First-principles data

- Y2Cr2O3S3 [P-4m2]: DFT-PBE (remark: another spin order may be lower) net moment per formula unit 5.88 μB
- FeSb2O6 [#136]: DFT (r2SCAN) (remark: the magnetic order is undecided) net moment per formula unit 4.13 μB
- Co9S8 [Fm-3m]: DFT (r2SCAN) (remark: the magnetic order is undecided) net moment per formula unit 0.00 μB
- Sb2Sr2CdFe2O8 [#139]: hybrid DFT (HSE06) (remark: another spin order may be lower) net moment per formula unit 8.01 μB